{"formula": "Ta2C", "sg": "Pbcn", "xc": "r2SCAN meta-GGA", "unit cell volume [Å³]": 165.2, "number of formula units Z": 4}
{"formula": "Sn3O4", "sg": "P21/c", "xc": "r2SCAN meta-GGA", "unit cell volume (Z = 2) [Å³]": 235.1, "volume per atom [Å³]": 16.79}